First-principles data

formula & symmetry & method & result \\
\hline
KBeP & P63/mmc & GGA-PBE & cell volume (Z = 2) 126.0 Å³; volume per atom 21.00 Å³ \\
Na2 S1 Se5 Tl2 & Cm, No. 8 & GGA-PBEsol & cell volume 528.4 Å³; number of formula units Z 2 \\